{"compound": "Ir4Cu3", "space_group": "#146", "method": "PBEsol", "volume of the conventional unit cell (hexagonal axes, 21 atoms) [Å³]": 274.4}
{"compound": "L12 TiPt3", "space_group": "Pm-3m", "method": "r2SCAN", "volume of the conventional unit cell [Å³]": 60.44, "number of formula units Z": 1, "volume per atom [Å³]": 15.11}
{"compound": "Li2H8AsPC2O6", "space_group": "#4", "method": "r2SCAN+rVV10", "volume of the conventional unit cell [Å³]": 401.4, "number of formula units Z": 2}
{"compound": "MgSiO3", "space_group": "C2/m", "method": "PBEsol", "volume of the conventional unit cell (Z = 4) [Å³]": 200.5}